Simulation summary

Crystal  Symmetry  System  Theory  Harmonic heat capacity at 298 K by PBEsol [J/(mol K)]
TiIn  P4/mmm  -  PBEsol, harmonic, at constant volume  47.2
Th2SeI2  R-3m, No. 166  -  PBEsol, harmonic, at constant volume  121.0
Ba2LaAsO6  Fm-3m  -  PBEsol, harmonic, at constant volume  205
Hg4TeSe2S  I-42m, No. 121  -  PBEsol, harmonic, at constant volume  193.6
KSmO2  P6_3/mmc, No. 194  -  PBEsol, harmonic, at constant volume  87.6
BaAu2  P6/mmm, No. 191  element: Ba  PBEsol, harmonic, at constant volume  74.1
elpasolite Cs2NaBiF6  Fm-3m, No. 225  element: F  PBEsol, harmonic, at constant volume  234
NiSbAs  Pmn21  element: Sb  PBEsol, harmonic, at constant volume  70.5
NaPt3Ga2  P6/mmm, No. 191  element: Na  PBEsol, harmonic, at constant volume  143.4
V3Ru5CuGe  R3m, No. 160  element: Ge  PBEsol, harmonic, at constant volume  231
TaSn2  Fddd, No. 70  -  PBEsol, harmonic, at constant volume  72.6
GdNi7O12  Im-3, No. 204  -  PBEsol, harmonic, at constant volume  380